Calculated properties

r²SCAN+D3(BJ) run on FeTeCl7 in P1 finished: unit cell volume = 505.3 Å³, number of atoms in the cell = 18, volume per atom = 28.07 Å³
r²SCAN run on C2ErW in No. 166 finished: unit cell volume (hexagonal axes, Z = 3) = 146.4 Å³, volume per atom = 12.20 Å³
r²SCAN run on Zr5Rh2In4 in Pbam finished: unit cell volume = 452.5 Å³, number of formula units Z = 2, volume per atom = 20.57 Å³
PET-OMAD-S (machine-learned potential) run on Sc2InN3 in Immm finished: unit cell volume = 139.4 Å³, number of formula units Z = 2
SevenNet-0+D3(BJ) (machine-learned potential) run on AgBa2O6Sb in No. 87 finished: unit cell volume (20 atoms) = 297.5 Å³
PBE run on BiMnO3 in No. 15 finished: unit cell volume (40 atoms) = 500.0 Å³
r²SCAN+rVV10 run on Ag3Ga2P3 in Pm finished: unit cell volume = 1531 Å³, number of atoms in the cell = 80, volume per atom = 19.14 Å³
PBEsol run on orthorhombic NiSiTi in No. 62 finished: unit cell volume = 153.6 Å³, number of formula units Z = 4
PBE run on fcc Cu finished: unit cell volume = 47.59 Å³, number of atoms in the cell = 4, volume per atom = 11.90 Å³
PET-OMAD-S+D3(BJ) (machine-learned potential) run on InSbSe3 in No. 160 finished: unit cell volume (hexagonal axes) = 361.2 Å³, number of atoms in the cell = 15
optB88-vdW run on SbSeZr in No. 71 finished: unit cell volume (Z = 4) = 285.2 Å³
MACE-MPA-0+D3(BJ) (machine-learned potential) run on ZnMgFeH6 in F-43m finished: unit cell volume = 239.5 Å³, number of formula units Z = 4
r²SCAN+rVV10 run on CsInSe2 in I-42d finished: unit cell volume = 561.1 Å³, number of atoms in the cell = 16
r²SCAN run on Hf4PdPt in No. 123 finished: unit cell volume (Z = 1) = 115.7 Å³, volume per atom = 19.28 Å³
PET-MAD-S 1.6 (machine-learned potential) run on Bi3PSc4 in No. 65 finished: unit cell volume = 398.9 Å³, number of formula units Z = 2
PBEsol run on Br3Cl3Ge2Tl2 in No. 115 finished: unit cell volume (10 atoms) = 290.9 Å³, volume per atom = 29.09 Å³